rVV10 run on TaNb₂WTe₈ (space group Imm2) finished: unit cell volume = 659.2 Å³, number of atoms in the cell = 24
PET-OMAD-S (machine-learned potential) run on Nb₂Ag (space group Fmmm) finished: unit cell volume = 205.9 Å³, number of atoms in the cell = 12
r²SCAN+D3(BJ) run on BiGaSeO₆ (space group P312) finished: unit cell volume = 107.3 Å³, number of formula units Z = 1, volume per atom = 11.92 Å³
r2SCAN meta-GGA run on ScIn (space group P4/mmm) finished: unit cell volume = 44.54 Å³, number of formula units Z = 1
DFT (PBEsol) run on Ge₇C (space group Amm2) finished: unit cell volume = 318.3 Å³, number of formula units Z = 2
r²SCAN+rVV10 run on Bi₂TeS₂ (space group Pnma) finished: unit cell volume (20 atoms) = 563.6 Å³
DFT (PBEsol) run on CoCu3Al4 (space group P4/mmm) finished: unit cell volume = 99.80 Å³, number of formula units Z = 1
MACE-MPA-0 (machine-learned potential) run on RuCo₂PdSi₈ (space group P2/m) finished: unit cell volume = 171.1 Å³, number of atoms in the cell = 12, volume per atom = 14.26 Å³
DFT-LDA run on Pb₅C₄Ge (space group P3m1) finished: unit cell volume (Z = 1) = 191.8 Å³
r²SCAN+U run on In₂UCl₆ (space group P2₁/c) finished: unit cell volume (18 atoms) = 607.5 Å³
PET-OMat-S (machine-learned potential) run on ZrHfGe2 (space group Immm) finished: unit cell volume (8 atoms) = 153.3 Å³, volume per atom = 19.16 Å³
TM run on W₂Si (space group P3̄1m) finished: unit cell volume (Z = 3) = 157.2 Å³
r2SCAN meta-GGA run on Fr₄KLiGa₂F₁₂ (space group R3̄m) finished: unit cell volume (hexagonal axes, 60 atoms) = 1097 Å³, volume per atom = 18.28 Å³
DFT (PBEsol) run on ZnHfN2 (space group I-42d) finished: unit cell volume (Z = 4) = 212.1 Å³
SevenNet-l3i5 (machine-learned potential) run on FeNi3 (space group I4/mmm) (remark: not the ground state) finished: unit cell volume = 87.68 Å³, number of atoms in the cell = 8, volume per atom = 10.96 Å³
r²SCAN+rVV10 run on K₂U₂TiSe₆ (space group C2/m) finished: unit cell volume (Z = 2) = 657.8 Å³
r2SCAN meta-GGA run on NaBiTe₂ (space group P4/mmm) finished: unit cell volume = 126.9 Å³, number of atoms in the cell = 4
DFT (PBE) run on YV₂B₆ (space group Immm) finished: unit cell volume = 173.3 Å³, number of formula units Z = 2, volume per atom = 9.630 Å³
HSE06 hybrid DFT run on Cs₂PaF₇ (space group C2/c) finished: unit cell volume = 761.7 Å³, number of atoms in the cell = 40
r²SCAN+rVV10 run on TaNbRu₂ (space group P4/mmm) finished: unit cell volume = 63.17 Å³, number of formula units Z = 1
r2SCAN meta-GGA run on K₃Cu₃MnF₁₂ (space group C2/c) finished: unit cell volume = 1031 Å³, number of atoms in the cell = 76
r2SCAN meta-GGA run on Li₂IrO₄ (space group P2/c) finished: unit cell volume = 148.8 Å³, number of formula units Z = 2, volume per atom = 10.63 Å³
r2SCAN meta-GGA run on ScIr₂SiB (space group I4mm) finished: unit cell volume (10 atoms) = 137.9 Å³
r²SCAN+D3(BJ) run on C₁₀H₄N₂S₂ (space group P2₁/c) finished: unit cell volume (Z = 2) = 438.3 Å³, volume per atom = 12.17 Å³
PBE+U run on Ca₄Ni₆SO₁₆ (space group Fmm2) finished: unit cell volume = 1622 Å³, number of atoms in the cell = 108
r²SCAN+rVV10 run on Li₂BeSiO₄ (space group I4̄) finished: unit cell volume (Z = 2) = 139.0 Å³, volume per atom = 8.690 Å³
PET-OMat-S (machine-learned potential) run on Sr₃As₂ (space group Immm) finished: unit cell volume (10 atoms) = 408.2 Å³
r2SCAN meta-GGA run on InAl₃N₄ (space group I4̄2m) finished: unit cell volume = 184.5 Å³, number of atoms in the cell = 16, volume per atom = 11.53 Å³
SevenNet-0 (machine-learned potential) run on BaCuZnSn (space group R3m) finished: unit cell volume (hexagonal axes, Z = 3) = 313.7 Å³
DFT (PBEsol) run on MnFe₂Pt₂Ni₅ (space group P4mm) finished: unit cell volume = 118.6 Å³, number of formula units Z = 1
DFT (PBE) run on berlinite AlPO₄ (space group P3₂21) finished: unit cell volume (18 atoms) = 247.8 Å³, volume per atom = 13.77 Å³
r²SCAN+rVV10 run on Ir₂WTe₆ (space group P2₁/m) finished: unit cell volume = 452.9 Å³, number of atoms in the cell = 18